Formula; Space group; Theory; Remark; Result
tetragonal LaCr4Al8; #139; DFT-r2SCAN; -; "entropy of lattice vibrations at 50 K 14 J/(mol K); entropy of lattice vibrations at 100 K 77 J/(mol K); entropy of lattice vibrations at 200 K 221 J/(mol K); entropy of lattice vibrations at 298 K 332 J/(mol K); entropy of lattice vibrations at 600 K 546 J/(mol K); entropy of lattice vibrations at 1000 K 708 J/(mol K)"
monoclinic YIn3S6; #11; DFT-r2SCAN; -; "entropy of lattice vibrations at 50 K 35 J/(mol K); entropy of lattice vibrations at 100 K 106 J/(mol K); entropy of lattice vibrations at 200 K 230 J/(mol K); entropy of lattice vibrations at 298 K 319 J/(mol K); entropy of lattice vibrations at 600 K 486 J/(mol K); entropy of lattice vibrations at 1000 K 611 J/(mol K)"
tetragonal Sr3Zn2Ga; #123; DFT-r2SCAN; -; "E above hull 60 meV atom⁻¹; energy of cohesion 2.11 eV per atom; electronic DOS g(EF) 0.59 per eV per atom; band value of the electronic specific heat coefficient 8.40 mJ/(mol K²); mass density 4.38 g/cm³"
tetragonal MgAl38SiSb40; #111; a learned potential, quasi-harmonic to first order, at constant pressure, without any electrons' part, on a structure that the potential relaxed and DFT didn't; -; constant-pressure heat capacity at 300 K from a machine-learning potential 1816 J/(mol K)
monoclinic HfNi11P; #12; DFT-r2SCAN; -; "E above hull 67 meV atom⁻¹; energy of cohesion 4.91 eV per atom; electronic DOS g(EF) 1.01 per eV per atom; band value of the electronic specific heat coefficient 31.1 mJ/(mol K²); mass density 9.69 g/cm³; E_form (SOC) -0.225 eV per atom"
monoclinic Sc6SnSe3S2; #12; DFT-r2SCAN; -; "E above hull 82 meV atom⁻¹; energy of cohesion 5.11 eV per atom; electronic DOS g(EF) 0.40 per eV per atom; band value of the electronic specific heat coefficient 11.4 mJ/(mol K²); mass density 4.68 g/cm³; E_form (SOC) -1.700 eV per atom"
In2Te5(I) (In2Te5); Cc; r2SCAN+rVV10; -; "heat capacity Cv at 50 K 97.3 J/(mol K); heat capacity Cv at 100 K 144.2 J/(mol K); heat capacity Cv at 200 K 165.9 J/(mol K); heat capacity Cv at 298 K 170.8 J/(mol K); heat capacity Cv at 600 K 173.6 J/(mol K); heat capacity Cv at 1000 K 174.3 J/(mol K)"
glassy 23.7La2O3·47.3ZrO2·15.3Y2O3·13.7Ta2O5; -; r2SCAN+rVV10; a learned potential made the glass; "S_vib(300 K) 2.63 k_B per atom; zero-point vibrational energy (ZPVE) 61.7 meV atom⁻¹"